Calculated properties

We ran r2SCAN+rVV10 on a film of orthorhombic Sr2In2O5(100) on tetragonal GeO2(110) and found that its shortest distance across is 1.80 Å.

When a film of monoclinic Ni3Sn4(100) on orthorhombic Ta3N5(001) is calculated with r2SCAN+rVV10, the shortest distance across is 1.97 Å and the interface dipole is 0.68 eV.

We ran r2SCAN+rVV10 on a film of cubic TlBr(100) on cubic Cu3TaS4(100) and found that its shortest distance across is 2.36 Å.

We ran r2SCAN+rVV10 on a film of hexagonal Zr(10-10) on rhombohedral AlF3(01-12) and found that its shortest distance across is 2.12 Å and its interface dipole is -0.982 eV.

When a film of cubic Au(111) on cubic NbRuSb(110) is calculated with r2SCAN+rVV10, the shortest distance across is 2.66 Å and the interface dipole is 1.16 eV.

We ran r2SCAN+rVV10 on a film of cubic YZn(100) on tetragonal Ba4As2O(001) and found that its shortest distance across is 2.41 Å and its interface dipole is 1.56 eV.